| Crystal | Symmetry | System | experimental value | Functional | Remark | Result |
|---|---|---|---|---|---|---|
| tetragonal Pd2RhScH2 | #139 | - | - | r2SCAN | - | density 8.97 g/cm3; formation energy ΔEcp relative to the most competing phases 37 meV atom⁻¹; cohesive energy 4.27 eV per atom; total DOS at the Fermi energy 0.11 per eV per atom |
| orthorhombic Hg3S2Cl2 | #21 | - | - | r2SCAN | - | net spin moment 0.0 μB/atom |
| trigonal Al2BSb3 | #156 | - | - | PBEsol | - | density 4.668 g/cm3; avg. NN distance rNN 2.475 angstrom; lattice parameter a 4.131 angstrom; cell length c 10.35 angstrom; mean distance between the Sb site and its first-shell neighbors 2.538 angstrom |
| tetragonal ReF4 | #87 | - | - | r2SCAN | - | maximum local moment m_max 1.26 μ_B; magnetization 0.00 T; ferromagnetic stabilization energy relative to the lowest competing magnetic order -114 meV per magnetic atom |
| tetragonal ThAsSe | #129 | wavelength: 555, thickness: 200 | - | PBEsol, from the optical spectrum | - | intraband plasma frequency 5.08 eV |
| monoclinic CuB2C8N8 | #12 | - | - | r2SCAN+rVV10 | - | computed minimum vertical gap between the valence and conduction bands 1.63 eV |
| CuBr2 | C2/m | - | formation enthalpy -138.9 kJ/mol (298 K) | r2SCAN | doubtful: it includes the strain energy of another functional's geometry | E_f -0.5 eV per atom |
| rhombohedral Sr3TeO6 | #148 | - | - | r2SCAN | - | E_f -2.5 eV per atom |
| rhombohedral W2Nb2MgO12 | #146 | - | - | r2SCAN | - | ε∞ 5.43; lowest optical phonon frequency ω_opt(Γ) 78 1/cm; highest zone-centre vibrational frequency including the LO shift 1017 1/cm; mean wavenumber of the polar vibrational modes 87 1/cm |
| TeI2 | Pnma | - | - | r2SCAN+rVV10 | - | net spin moment 0.0 μB/atom |
| D022 Al3Hf | #139 | - | a = 3.893, c = 8.925 Å (D022) | PBEsol | - | lattice parameter a 3.912 angstrom; cell length c 8.840 angstrom; density 6.370 g/cm3; avg. NN distance rNN 2.766 angstrom |
| tetragonal MoVHfN | #129 | - | - | r2SCAN | - | modulus of rigidity 130 GPa; E 329 GPa |